Calculated properties

- Zn2AgSrF8 [I-4]: r2SCAN shifted to the HSE06 gap theoretical optical absorption onset relative to Eg 0.01 eV, energy at which direct absorption first reaches 10 per micrometre 2.48 eV, 589 nm absorption coefficient due to k-conserving transitions 0.00 per μm, ideal PCE at 0.5 μm absorber thickness (direct transitions only) 15.1 %